Simulation summary

When Zr₆Zn₅Sn in Immm is calculated with r2SCAN, the absorption of a small sphere in water (400 to 700 nm) is 15 μm²/μm³ and the absorption of a small sphere in water (700 to 1350 nm) is 6.0 μm²/μm³.
When SnGe3 in P-4m2 is calculated with PBEsol, the shear modulus is 37 GPa and the Young's modulus is 92 GPa.
We ran PBEsol+SOC on Zr2Mn2Co2SnPb in P-4m2 (1 + 1 superlattice) (remark: not the ground state) and found that its density of states within about 0.4 eV of the Fermi level is 1.132 states/eV per atom, its largest spin moment on one atom is 2.965 μB and its largest orbital moment on one atom, in size is 0.083 μB.
When MgGaRhO₄ in Imma is calculated with r2SCAN, the bulk modulus is 200 GPa.
We ran r2SCAN on σ-Ta₂Al (temperature: 300 K) and found that its frequency below which heat is carried in 100 nm grains (50%) is 85 cm-1 and its frequency below which heat is carried in 100 nm grains (90%) is 163 cm-1.
We ran LDA on Ti substituting for Si in chalcopyrite ZnSiAs2 in I-42d (12.5% Ti) and found that its calculated widest gap near the Fermi level is 0.833 eV and its calculated gap between filled and empty levels is 0.833 eV. As measured, undoped ZnSiAs2 (chalcopyrite, I-42d) has a band gap of 1.7 eV (298 K).
When α-Mg₂P₂O₇(010) surface (Mg termination above Mg and 2 O, from the bulk band edges) is calculated with r2SCAN, the surface ionization energy is 6.69 eV.
We ran r2SCAN and HSE06 on Ag3Zr2F14 in P-1 and found that its static dielectric constant is 8.5.
When Cu2GaCrO4 in P-3m1 is calculated with r2SCAN+U, the hole mass (in the ab plane) is 2.6 m_e and the hole mass (along c) is 20 m_e.
We ran r2SCAN+rVV10 on TaSe₂(0001) surface in R3̄m (Se termination above Ta) and found that its surface energy is 0.19 J/m².
When ZrVIr in Imma is calculated with r2SCAN, the reflectance (450 nm) is 57 %, the reflectance (550 nm) is 57 %, the reflectance (633 nm) is 60 % and the reflectance (650 nm) is 59 %.
When BaPAs in P21/m is calculated with LDA, the calculated band gap is 0.00 eV.